Simulation summary

tetragonal LaMnF6 (space group P42/mcm) was studied in PBE+U (remark: another spin order may be lower), where its net magnetic moment per formula unit equals 4.0 μB. Within r²SCAN+rVV10, tetragonal LaCuSiSe4 (space group I-4) is found to have a net moment of 0.00 μB/formula unit. tetragonal PbTe2 (space group I4/mcm) was studied in r²SCAN+rVV10, where its magnetic moment per formula unit equals 0.00 μB. Sn2Bi (space group R-3m) was studied in r2SCAN meta-GGA, where its magnetic moment per formula unit equals 0.00 μB. trigonal AgZn2InSe4 (space group P-3m1) was studied in r²SCAN+rVV10, where its total spin moment per formula unit equals 0.00 μB. cubic Cs2LiRuC6N6 (space group Fm-3m) was studied in r2SCAN meta-GGA (remark: another spin order may be lower), where its net magnetic moment per formula unit equals 1.00 μB. trigonal LaGdGeN2O2 (space group P3m1) was studied in HSE06 hybrid DFT (remark: another spin order may be lower), where its magnetic moment equals 7.0 μB per formula unit. Within r2SCAN meta-GGA, cubic NbMnCo4 (space group F-43m) is found to have a magnetic moment per formula unit of 9.29 μB. Bi2Se3 (space group Immm) was studied in r²SCAN+rVV10, where its net magnetic moment per formula unit equals 0.00 μB. tetragonal Pd4Au (space group I4/m) was studied in r2SCAN meta-GGA, where its total spin moment per formula unit equals 1.3 μB. rhombohedral ScIn5O8 (space group R-3m) was studied in r²SCAN+rVV10, where its net moment per formula unit equals 0.00 μB. hexagonal Ti6FeTe2 (space group P-62m) was studied in r2SCAN meta-GGA, where its total spin moment equals 0.30 μB per formula unit. tetragonal V4PtGa3 (space group P-4m2) was studied in r2SCAN meta-GGA, where its magnetic moment per formula unit equals 0.00 μB. Within DFT (PBEsol), tetragonal BaLuCuFeO5 (space group P4mm) (remark: not the ground state) is found to have a total magnetic moment of 4.31 μB per formula unit. monoclinic WCl4 (space group C2/m) was studied in DFT (PBE), where its magnetic moment equals 0.00 μB/formula unit. Within r²SCAN+rVV10, orthorhombic Sc2TaN3 (space group Pnma) is found to have a total magnetic moment per formula unit of 0.00 μB.